Computed values

anatase-type SnO2 (I41/amd) by BLYP -> ΔE relative to the rutile structure 45.53 meV/atom